Simulation summary

When interstitial Au in β-Si3N4 [P63/m] is calculated with r²SCAN with HSE06 band edges, the emission linewidth at 300 K for hole capture by the 0 charge state is 0.65 eV. We ran HISS on copper(II) molybdate-III [P-1, #2] (remark: not the ground state) and found that its calculated largest Eg near the Fermi energy is 3.389 eV, its calculated electronic gap between occupied and empty levels is 3.389 eV and its largest single-site spin moment (m_max) is 0.802 μB. We ran DFT (r2SCAN) on Nb4Al2CN [P-3m1, #164] and found that its unscreened Drude plasma frequency ħω_p is 3.66 eV, its minimum unscreened plasma energy over polarizations is 1.66 eV, its solar absorptance αs (opaque) is 47 %, its luminous transmittance of a 10 nm thick film is 25 % and its interband ε2 averaged over 800–2500 nm is 27. We ran optPBE-vdW on Bi2Sb4O8S [P-1, #2] (remark: doubtful: the cell and its end members may not have kept one structure) and found that its enthalpy of mixing ΔH_mix from the R-3 end members Bi6O8S and Sb6O8S is -3.659 meV per atom. When Ge4AsP3 [I4mm] (at 6 GPa) is calculated with DFT (r2SCAN), the calculated electronic band gap is 0.00 eV. When HoVO3 [Pnma] is calculated with r²SCAN+U, the RMS atomic displacement (Ho, a axis, 298 K) is 0.059 Å, the root-mean-square displacement of holmium atoms along b at 298 K is 0.069 Å, the square root of the c-axis mean-square displacement (MSD) of Ho at 298 K is 0.067 Å, the RMS atomic displacement (V, a axis, 298 K) is 0.055 Å, the root-mean-square displacement of vanadium atoms along b at 298 K is 0.056 Å and the square root of the c-axis mean-square displacement (MSD) of V at 298 K is 0.057 Å. We ran r²SCAN shifted to the HSE06 gap with spin–orbit coupling on Na2Pb3HfS6 [C2/m] and found that its calculated E_onset − Eg is 0.37 eV, its threshold energy for direct absorption of 10 per micrometer is 2.67 eV, its absorption coefficient at 589 nm from direct transitions is 0.92 per μm and its ideal solar cell efficiency for a 0.5 μm thick absorber with direct absorption only is 17.8 %. We ran DFT (r2SCAN) on Ba6Mg7H26 [Immm, #71] and found that its average electron effective mass is 0.97 m_e.